Computed values

r2SCAN meta-GGA run on Zn3Pt4Sc (#139) finished: E_hull = 0.0 meV per atom, atomization energy per atom = 4.75 eV atom⁻¹, DOS at E_F = 0.24 per eV per atom, γ_band = 4.48 mJ/(mol K²), mass per unit volume = 14.26 g/cm3, spin-orbit-corrected formation energy per atom = -0.822 eV atom⁻¹
r²SCAN+rVV10 run on BiAgBa (#194) finished: constant-volume heat capacity at 50 K = 49.5 J/(mol K), constant-volume heat capacity at 100 K = 66.6 J/(mol K), constant-volume heat capacity at 200 K = 72.6 J/(mol K), constant-volume heat capacity at 298 K = 73.8 J/(mol K), constant-volume heat capacity at 600 K = 74.7 J/(mol K), constant-volume heat capacity at 1000 K = 74.7 J/(mol K)
r2SCAN meta-GGA run on Al5Mn2Hf (#139) finished: E_hull = 0.0 meV per atom, atomization energy per atom = 4.24 eV atom⁻¹, DOS at E_F = 0.33 per eV per atom, γ_band = 6.24 mJ/(mol K²), mass per unit volume = 5.79 g/cm3, spin-orbit-corrected formation energy per atom = -0.388 eV atom⁻¹
PBEsol+DMFT run on BaCoAuP (P4/nmm), (100) surface, 7.6 Å film finished: Sommerfeld coefficient γ = 6.756 mJ/(mol K²)
r2SCAN meta-GGA run on ThBC (P4122) finished: E_hull = 0.0 meV per atom, atomization energy per atom = 7.16 eV atom⁻¹, DOS at E_F = 0.33 per eV per atom, γ_band = 2.31 mJ/(mol K²), mass per unit volume = 9.29 g/cm3, spin-orbit-corrected formation energy per atom = -0.581 eV atom⁻¹ [experimental value: density 9.47 g/cm³ (from unit cell)]
PBEsol+DMFT run on Co2B (I4/mcm), -1% uniaxial strain along [110] finished: Sommerfeld coefficient γ = 31.68 mJ/(mol K²) [experimental value: unstrained Co2B (I4/mcm): Sommerfeld coefficient 13.401 mJ/(mol K²)]
r2SCAN meta-GGA run on Ti4Co3Ir (R-3m) finished: E_hull = 0.0 meV per atom, atomization energy per atom = 5.58 eV atom⁻¹, DOS at E_F = 0.68 per eV per atom, γ_band = 12.80 mJ/(mol K²), mass per unit volume = 8.43 g/cm3, spin-orbit-corrected formation energy per atom = -0.580 eV atom⁻¹
r2SCAN meta-GGA run on Ti2CaBaO6 (#38) finished: constant-volume heat capacity at 50 K = 29 J/(mol K), constant-volume heat capacity at 100 K = 84 J/(mol K), constant-volume heat capacity at 200 K = 159 J/(mol K), constant-volume heat capacity at 298 K = 196 J/(mol K), constant-volume heat capacity at 600 K = 233 J/(mol K), constant-volume heat capacity at 1000 K = 243 J/(mol K)
r2SCAN meta-GGA run on Zn5Rh2Ba (#71) finished: E_hull = 88 meV per atom, atomization energy per atom = 2.86 eV atom⁻¹, DOS at E_F = 0.42 per eV per atom, γ_band = 7.92 mJ/(mol K²), mass per unit volume = 6.94 g/cm3
PET-OMat, harmonic, on a structure that the potential relaxed and DFT didn't run on IrSn2O6 (#31) finished: upper-to-lower edge frequency ratio of the lowest phonon band gap (machine-learning potential, 1 if no gap) = 1.07, zero-point energy from a machine-learned potential = 70.3 meV per atom, vibrational entropy at 298 K from a machine-learning potential = 162.0 J/(mol K)
PET-MAD, harmonic, at constant volume, on a structure that the potential relaxed and DFT didn't run on AuGaZrO4 (C2/c) finished: harmonic vibrational heat capacity at T = 298 K using a machine-learning force field (MLFF) = 136.5 J/(mol K)
r2SCAN meta-GGA run on V3IrPt2 (Imma) finished: E_hull = 32 meV per atom, atomization energy per atom = 6.04 eV atom⁻¹, DOS at E_F = 0.59 per eV per atom, γ_band = 8.40 mJ/(mol K²), mass per unit volume = 14.53 g/cm3, spin-orbit-corrected formation energy per atom = -0.620 eV atom⁻¹